Computed values

Formula & Space group & System & Method & E_surf [J/m^2] \\
\hline
CaPd6Ag & P4/mmm & (114) slab & DFT (r2SCAN) & 1.2 \\